Calculated properties

trigonal Sc2NH (#156) by r2SCAN+rVV10 => unit cell volume (4 atoms) 48.20 Å³, volume per atom 12.05 Å³
rhombohedral ordered Mg0.8Zn0.2Se (#160) by PET-OMAD-S (machine-learned potential) => unit cell volume (hexagonal axes, 30 atoms) 760.6 Å³
In3PAsSb (Cm) by SevenNet-0 (machine-learned potential) => unit cell volume (Z = 4) 737.5 Å³, volume per atom 30.73 Å³
RuCuAl3 (I4mm) by PET-OMat-S (machine-learned potential) => unit cell volume 138.5 Å³, number of atoms in the cell 10
B2 YRh (Pm-3m) by optB88-vdW => unit cell volume 40.06 Å³, number of formula units Z 1
orthorhombic RbCuSe (#63) by HSE06 => unit cell volume (Z = 4) 381.0 Å³
monoclinic CsTl2U3S8 (#8) by r2SCAN+rVV10 => unit cell volume 902.2 Å³, number of atoms in the cell 28, volume per atom 32.22 Å³
triclinic GaSe2 (#1) by r2SCAN => unit cell volume 155.8 Å³, number of atoms in the cell 6
orthorhombic Sr2CaP4 (#43) by r2SCAN => unit cell volume 1397 Å³, number of atoms in the cell 56, volume per atom 24.95 Å³
tetragonal Ta2NbC3 (#129) by WC => unit cell volume 132.7 Å³, number of formula units Z 2, volume per atom 11.06 Å³
tetragonal Al4PAsSb2 (#82) by WC => unit cell volume (16 atoms) 401.5 Å³, volume per atom 25.09 Å³
orthorhombic NiIrSn8 (#21) by SevenNet-0 (machine-learned potential) => unit cell volume (Z = 2) 472.4 Å³
trigonal RaAcAu3Pb (#156) by PBEsol => unit cell volume (6 atoms) 173.5 Å³
monoclinic CsRbZrTe3 (#14) by r2SCAN => unit cell volume (24 atoms) 977.5 Å³, volume per atom 40.73 Å³
monoclinic Ni8Sn3 (#12) by HSE06 => unit cell volume (22 atoms) 282.2 Å³, volume per atom 12.83 Å³
orthorhombic Cr6B2Sn5 (#38) by PBE => unit cell volume 422.2 Å³, number of atoms in the cell 26